compound  space group  theory  result
Sc2O3  Pna2_1  r2SCAN  unit cell volume 492.8 Å³; number of atoms in the cell 40
Zr6CdAg  Pm-3  r2SCAN+SOC  volume of the conventional unit cell 173.6 Å³; number of atoms in the cell 8; volume per atom 21.70 Å³